- Au7Ni2In2 [No. 12], using the Au7Ag2In2 cell parameters: r²SCAN average nearest-neighbor distance 2.666 Å, ⟨d_NN⟩ (Ni site, 11-fold coordination) 2.953 Å
- C20H20I2N8 [P-1]: r²SCAN+rVV10 band-gap shift per unit pressure -39.8 meV/GPa, calculated band gap volume deformation potential 0.44 eV, calculated rate of change of the minimum vertical gap with the natural logarithm of volume 1.00 eV, incompressibility K 11.0 GPa
- K2NiRhF6 [No. 139]: r²SCAN+U m_h* (ab plane) 8.9 m_e, c-axis hole effective mass 0.94 m_e
- Gd2C [No. 166]: r²SCAN+rVV10 barrier height for layer gliding 1.91 meV/Å², interlayer sliding barrier (at the harder gap if there are two) 1.91 meV/Å²
- Cs2SiS3 [No. 12], +3% [100] uniaxial strain, lateral dimensions fixed: r²SCAN ΔE vs. the undeformed cell 2.386 meV per atom, longitudinal stress in uniaxial tension (+) or compression (−) 0.800 GPa
- Sr3SnCl8 [No. 139]: HSE06 calculated electronic band gap 4.7 eV
- Hf2TaS5Te [No. 8]: HSE06+D3(BJ) average DOS within approximately ±0.2 eV of the Fermi level 0.245 states/eV per atom
- CaNiP4O12 [C2/c], at 300 K: r²SCAN+U frequency ω at which the normalized cumulative κ_L of 100 nm grains reaches 50% 67 cm^-1
- Mn5Al2 [No. 166]: PBEsol (remark: doubtful) lowest zone-center optical phonon frequency (negative if imaginary) 157.2 cm^-1
- Mg8InAl2 [Imm2]: r²SCAN Fermi-level density of states 0.36 per eV per atom
- BaZn2Sn2O7 [No. 139]: r²SCAN single-axis rms displacement u_rms (Ba, 0 K) 0.036 Å, single-axis rms displacement u_rms (Zn, 0 K) 0.043 Å, single-axis rms displacement u_rms (Sn, 0 K) 0.029 Å, single-axis rms displacement u_rms (O, 0 K) 0.060 Å
- ordered Ca3Mg0.5Cd1.5In [No. 107]: LAK (remark: doubtful: it includes the strain energy of another functional's geometry) heat of formation -0.4 eV/atom